First-principles data

1. NaAgBiBr5 (space group C2/c, #15): r2SCAN+rVV10 mean Bader basin volume (Na) 10.3 Å³, mean Bader basin volume (Ag) 23.4 Å³, mean Bader basin volume (Bi) 22.1 Å³, mean Bader basin volume (Br) 38.6 Å³
2. Ba2InGaO5 (space group Imma, #74): DFT-r2SCAN mean Bader basin volume (Ba) 23.5 Å³, mean Bader basin volume (In) 11.5 Å³, mean Bader basin volume (Ga) 9.2 Å³, mean Bader basin volume (O) 14.8 Å³
3. Rb2NbO2F3 (space group Pnma, #62): DFT-r2SCAN mean Bader basin volume (Rb) 25.1 Å³, mean Bader basin volume (Nb) 9.1 Å³, mean Bader basin volume (O) 16.5 Å³, mean Bader basin volume (F) 15.6 Å³
4. Pd2Tl (space group Pnma, #62): DFT-r2SCAN mean Bader basin volume (Pd) 17.0 Å³, mean Bader basin volume (Tl) 18.1 Å³
5. Sr2ZnO2BrCl (space group I4mm): DFT-r2SCAN mean Bader basin volume (Sr) 17.1 Å³, mean Bader basin volume (Zn) 9.7 Å³, mean Bader basin volume (O) 13.3 Å³, mean Bader basin volume (Br) 34.4 Å³, mean Bader basin volume (Cl) 29.1 Å³
6. Pt2AuIn (space group Pmmm, #47): DFT-r2SCAN mean Bader basin volume (Pt) 18.3 Å³, mean Bader basin volume (Au) 17.1 Å³, mean Bader basin volume (In) 13.7 Å³
7. KCeZnSe3 (space group Cmcm, #63): r2SCAN+rVV10 mean Bader basin volume (K) 21.9 Å³, mean Bader basin volume (Ce) 20.8 Å³, mean Bader basin volume (Zn) 14.7 Å³, mean Bader basin volume (Se) 37.8 Å³
8. CaGd2O4 (space group Cmcm, #63): DFT-r2SCAN mean Bader basin volume (Ca) 12.4 Å³, mean Bader basin volume (Gd) 14.6 Å³, mean Bader basin volume (O) 15.3 Å³
9. CsTlPb2Cl6 (space group Amm2): r2SCAN+rVV10 mean Bader basin volume (Cs) 39.4 Å³, mean Bader basin volume (Tl) 37.1 Å³, mean Bader basin volume (Pb) 23.8 Å³, mean Bader basin volume (Cl) 34.5 Å³
10. Ti4SiC2 (space group Cmcm): DFT-r2SCAN mean Bader basin volume (Ti) 9.8 Å³, mean Bader basin volume (Si) 22.4 Å³, mean Bader basin volume (C) 13.5 Å³
11. Ba2Mg12Au7 (space group P-6): DFT-r2SCAN mean Bader basin volume (Ba) 27.6 Å³, mean Bader basin volume (Mg) 7.7 Å³, mean Bader basin volume (Au) 45.7 Å³
12. BaDy2PdO5 (space group P4/mbm, #127): DFT-r2SCAN mean Bader basin volume (Ba) 22.0 Å³, mean Bader basin volume (Dy) 12.8 Å³, mean Bader basin volume (Pd) 15.8 Å³, mean Bader basin volume (O) 12.2 Å³
13. AgPtF6 (space group C2/c, #15): DFT-r2SCAN mean Bader basin volume (Ag) 15.6 Å³, mean Bader basin volume (Pt) 11.9 Å³, mean Bader basin volume (F) 13.4 Å³
14. Nb4MoSb4 (space group I4/m): DFT-r2SCAN mean Bader basin volume (Nb) 16.1 Å³, mean Bader basin volume (Mo) 18.1 Å³, mean Bader basin volume (Sb) 27.2 Å³
15. CoIn3 (space group Pnma, #62): DFT-r2SCAN mean Bader basin volume (Co) 15.5 Å³, mean Bader basin volume (In) 21.2 Å³
16. Sr2Au9Zn3 (space group C222): DFT-r2SCAN mean Bader basin volume (Sr) 16.7 Å³, mean Bader basin volume (Au) 22.0 Å³, mean Bader basin volume (Zn) 13.1 Å³